First-principles data

Calculations on monoclinic Sc<sub>4</sub>TeSe (space group P2<sub>1</sub>/m, no. 11) with DFT-r2SCAN yield a net spin moment (with spin-orbit coupling) of 1.64 μB per formula unit.
With r2SCAN+U, we obtain for monoclinic TlMn<sub>4</sub>O<sub>8</sub> (space group C2/m, no. 12) a net spin moment (with spin-orbit coupling) of 12.99 μB per formula unit.
With DFT-r2SCAN, we obtain for K4NaPu3O12 (space group #229) a net spin moment (with spin-orbit coupling) of 2.75 μB per formula unit.
With DFT-r2SCAN, we obtain for orthorhombic La<sub>4</sub>Pt<sub>2</sub>In (space group Pbam, no. 55) a net spin moment (with spin-orbit coupling) of 0.88 μB per formula unit.